Computed values

NbFeOsAl in F-43m; r2SCAN; ⟨V_Bader⟩(Nb): 12.1 Å^3; ⟨V_Bader⟩(Fe): 13.7 Å^3; ⟨V_Bader⟩(Os): 24.4 Å^3; ⟨V_Bader⟩(Al): 5.4 Å^3
W13Mn3 in Amm2; r2SCAN; ⟨V_Bader⟩(W): 16.2 Å^3; ⟨V_Bader⟩(Mn): 11.9 Å^3